r²SCAN run on monoclinic In2Na2S6Si (space group No. 9) finished: elastic stiffness C44 = 9.2 GPa, elastic stiffness C55 = 14.4 GPa, elastic stiffness C66 = 14.8 GPa, elastic stiffness C15 = -1.6 GPa, elastic stiffness C25 = -0.3 GPa, elastic stiffness C35 = -4.3 GPa
r²SCAN run on monoclinic FeGaMn2N (space group No. 12) finished: elastic stiffness C11 = 217 GPa, elastic stiffness C12 = 73.2 GPa, elastic stiffness C13 = 83.4 GPa, elastic stiffness C22 = 208 GPa, elastic stiffness C23 = 81.8 GPa, elastic stiffness C33 = 260 GPa
r²SCAN run on monoclinic P4Ti7 (space group No. 12) finished: elastic stiffness C11 = 263 GPa, elastic stiffness C12 = 111 GPa, elastic stiffness C13 = 129 GPa, elastic stiffness C22 = 244 GPa, elastic stiffness C23 = 107 GPa, elastic stiffness C33 = 244 GPa
r²SCAN run on rhombohedral Cr6W7 (space group No. 166) finished: elastic stiffness C11 = 416 GPa, elastic stiffness C12 = 291 GPa, elastic stiffness C13 = 205 GPa, elastic stiffness C33 = 480 GPa, elastic stiffness C44 = 102 GPa, elastic stiffness C14 = 9.4 GPa